Simulation summary

| formula | space group | theory | colour parameter L* | CIE 1976 a* coordinate | b* | CIE 1976 a,b chroma |
|---|---|---|---|---|---|---|
| ScVFe₄ | F4̄3m | DFT-r2SCAN | 82 | 1 | 5 | 5 |
| Mg₂ZrTa₃N₆ | C2/m | DFT-r2SCAN | 79 | -1 | 9 | 9 |
| La₆Ir₂Pt | P3̄1m | DFT-r2SCAN | 75 | 6 | 18 | 19 |
| AgAu₂Zn | Cmmm | DFT-r2SCAN | 89 | 0.00 | 16 | 16 |
| Ta7Mo | Cmmm | DFT-r2SCAN | 73 | 3 | -1 | 3 |
| Ag5Au6 | C2/m | DFT-r2SCAN | 88 | 3 | 22 | 22 |
| Sr3Zn2Al9 | Immm | DFT-r2SCAN | 83 | 1 | -1 | 1 |
| SrRu₂C₂ | Fddd | DFT-r2SCAN | 74 | 0.00 | 0.00 | 0.00 |
| YAlGe | Cmcm | DFT-r2SCAN | 77 | 2 | -1 | 2 |
| NbIrAl₂ | P4/mmm | DFT-r2SCAN | 77 | 3 | 0.00 | 3 |
| ordered Mg₂In₀.₅Ga₂.₅ | P4/mmm | DFT-r2SCAN | 93 | 0.00 | -2 | 2 |
| FeBe₅ | F4̄3m | DFT-r2SCAN | 75 | 1 | -2 | 2 |
| Mn₂Ni₉In | P4/mmm | DFT-r2SCAN | 83 | -1 | 3 | 3 |
| NdNiIn₄ | Cmcm | DFT-r2SCAN | 82 | -1 | 0.00 | 1 |
| Y₂Ru₂Zn | Immm | DFT-r2SCAN | 77 | 3 | -3 | 4 |
| Sc2Pt4Al3 | Cmce | DFT-r2SCAN | 76 | 2 | 7 | 8 |